compound & space group & experimental value & method & remark & result \\
\hline
Ba3GaO4F & I4/mcm & - & r²SCAN & - & electronic permittivity 3.63; ionic permittivity 19.4; refractive index 1.90; birefringence 0.007; reflectance below the gap 0.097; electronic polarisability 17.1 Å³ per formula unit \\
BiAsN & C2/m & - & r2SCAN+rVV10 shifted to the HSE06 gap & The value of refractive_index_at_long_wavelengths lies beyond what a crystal can have, so it's doubtful; The value of electronic_permittivity lies beyond what a crystal can have, so it's doubtful & electronic permittivity 101; birefringence at long wavelengths 9.271; birefringence at 589 nm 1.391; onset of direct absorption at 1 per μm 0.36 eV; calculated onset above band gap 0.04 eV \\
BaSrMg₂F₈ & #82 & - & r²SCAN & - & electronic permittivity 2.08; ionic permittivity 7.87; refractive index 1.44; birefringence 0.008; reflectance below the gap 0.033; electronic polarisability 11.6 Å³ per formula unit \\
NiGaCr₄S₈ & #216 & - & HSE06 & - & electronic permittivity 8.90; refractive index 2.98; birefringence 0.000; reflectance below the gap 0.248; electronic polarisability 41.9 Å³ per formula unit \\
MgCd₄S₅ & #160 & - & r2SCAN and r2SCAN+rVV10 & - & electronic permittivity 5.09; ionic permittivity 3.17; refractive index 2.26; birefringence 0.011; reflectance below the gap 0.149; electronic polarisability 33.8 Å³ per formula unit \\
MnC₄H₄O₄·4H₂O & #2 & - & HSE06 & - & electronic permittivity 2.44; refractive index 1.56; birefringence 0.152; reflectance below the gap 0.048; electronic polarisability 15.8 Å³ per formula unit \\
CaHPO4 & P1 & CaHPO4 (monetite, P-1): refractive index 1.614 (at 589 nm, single listed index) & r²SCAN & - & electronic permittivity 2.68; ionic permittivity 5.50; refractive index 1.64; birefringence 0.038; reflectance below the gap 0.058; electronic polarisability 6.62 Å³ per formula unit \\
orthorhombic zinc tantalate & - & - & HSE06 & - & electronic permittivity 4.63; lowest optical vibration at Γ 34 cm⁻¹; highest vibration at Γ, with the longitudinal shift 907 cm⁻¹ \\
NaAlP₂S₆ & #43 & - & HSE06 & - & electronic permittivity 4.12; refractive index 2.03; birefringence 0.290; reflectance below the gap 0.116; electronic polarisability 28.7 Å³ per formula unit \\
ScInS₂ & #160 & - & HSE06 & - & electronic permittivity 9.15; refractive index 3.03; birefringence 0.109; reflectance below the gap 0.253; electronic polarisability 15.9 Å³ per formula unit \\
AgIn2SbTe2 & Cmc21 & - & r2SCAN and r2SCAN+rVV10 & - & electronic permittivity 13.1; ionic permittivity 3.12; refractive index 3.62; birefringence 0.492; reflectance below the gap 0.322; electronic polarisability 39.2 Å³ per formula unit \\
MgGaAlO4 & P4122 & - & r²SCAN & - & electronic permittivity 3.24; ionic permittivity 5.36; refractive index 1.80; birefringence 0.001; reflectance below the gap 0.082; electronic polarisability 6.88 Å³ per formula unit \\
SrBiO₂Br & #63 & - & HSE06 & - & electronic permittivity 3.98; refractive index 1.99; birefringence 0.150; reflectance below the gap 0.110; electronic polarisability 12.6 Å³ per formula unit \\
BeSiP₂ & #115 & - & r²SCAN & - & electronic permittivity 8.68; lowest optical vibration at Γ 199 cm⁻¹; highest vibration at Γ, with the longitudinal shift 629 cm⁻¹; mean frequency of the polar vibrations 393 cm⁻¹ \\
CH5MnO4P & Pnma & - & HSE06 & - & electronic permittivity 2.47; refractive index 1.57; birefringence 0.029; reflectance below the gap 0.049; electronic polarisability 9.28 Å³ per formula unit \\
CdC5ONH5Cl2 & C2/c & - & HSE06 & - & electronic permittivity 2.91; refractive index 1.71; birefringence 0.221; reflectance below the gap 0.068; electronic polarisability 17.4 Å³ per formula unit \\
C₄H₆NiO₆ & #14 & - & r2SCAN+U+rVV10 and HSE06 & - & electronic permittivity 2.61; ionic permittivity 1.39; refractive index 1.61; birefringence 0.078; reflectance below the gap 0.055; electronic polarisability 12.1 Å³ per formula unit \\
ZnIn₃AsSe₄ & #1 & - & HSE06 & - & electronic permittivity 7.19; refractive index 2.68; birefringence 0.026; reflectance below the gap 0.209; electronic polarisability 39.5 Å³ per formula unit \\
MgTiSiO₅ & #9 & - & HSE06 & - & electronic permittivity 3.62; refractive index 1.90; birefringence 0.146; reflectance below the gap 0.097; electronic polarisability 9.89 Å³ per formula unit \\
CaAgMgF₆ & #102 & - & r2SCAN and HSE06 & has imaginary modes & electronic permittivity 2.34; refractive index 1.53; birefringence 0.025; reflectance below the gap 0.044; electronic polarisability 9.04 Å³ per formula unit; highest polar longitudinal frequency 556 cm-1 \\
barium zirconate & #140 & BaZrO3 (Pm-3m): electronic permittivity 4 & r²SCAN & - & electronic permittivity 4.49; ionic permittivity 48.8; refractive index 2.12; birefringence 0.001; reflectance below the gap 0.129; electronic polarisability 9.54 Å³ per formula unit \\
cubic perovskite cesium manganese chloride & - & CsMnCl3 (I, R-3m): refractive index 1.7241 (at 579.1 nm, along c) & r2SCAN+U+rVV10 and HSE06 & - & electronic permittivity 3.15; ionic permittivity 5.81; refractive index 1.78; birefringence 0.000; reflectance below the gap 0.078; electronic polarisability 13.2 Å³ per formula unit \\
CaNi2O4 & C2/c & - & HSE06 & - & electronic permittivity 5.72; refractive index 2.39; birefringence 0.283; reflectance below the gap 0.168; electronic polarisability 11.3 Å³ per formula unit \\
LaMnN₂ & #59 & - & r2SCAN and PBEsol+U & - & electronic permittivity 12.5; ionic permittivity 29.4; refractive index 3.54; birefringence 0.226; reflectance below the gap 0.313; electronic polarisability 10.2 Å³ per formula unit \\
CaAsS3 & P21/c & - & r²SCAN & - & electronic permittivity 5.46; ionic permittivity 6.74; refractive index 2.34; birefringence 0.066; reflectance below the gap 0.161; electronic polarisability 16.8 Å³ per formula unit \\
K₃MoO(SH)S₃ & #31 & - & r2SCAN and r2SCAN+rVV10 & - & electronic permittivity 3.51; ionic permittivity 2.65; refractive index 1.87; birefringence 0.125; reflectance below the gap 0.093; electronic polarisability 26.3 Å³ per formula unit \\
Y2NiTiO6 & P21/c & - & HSE06 & - & electronic permittivity 4.62; refractive index 2.15; birefringence 0.047; reflectance below the gap 0.133; electronic polarisability 14.7 Å³ per formula unit \\
BaAg₂SnSe₂S₂ & #5 & - & HSE06 & - & electronic permittivity 6.21; refractive index 2.49; birefringence 0.232; reflectance below the gap 0.183; electronic polarisability 31.8 Å³ per formula unit \\
thallium(I) arsenate & #173 & - & r²SCAN & - & electronic permittivity 4.25; ionic permittivity 7.82; refractive index 2.06; birefringence 0.047; reflectance below the gap 0.120; electronic polarisability 21.4 Å³ per formula unit \\
double perovskite Ba₂CoMoO₆ & - & - & r2SCAN+U and HSE06 & - & electronic permittivity 4.94; ionic permittivity 19.3; refractive index 2.22; birefringence 0.000; reflectance below the gap 0.144; electronic polarisability 18.0 Å³ per formula unit \\
MgHgO₂ & #166 & - & HSE06 & - & electronic permittivity 4.52; refractive index 2.13; birefringence 0.234; reflectance below the gap 0.130; electronic polarisability 6.87 Å³ per formula unit \\
CsGdZnSe3 & Cmcm & - & r2SCAN+rVV10 and HSE06 & - & electronic permittivity 4.94; ionic permittivity 5.30; refractive index 2.22; birefringence 0.294; reflectance below the gap 0.144; electronic polarisability 24.5 Å³ per formula unit \\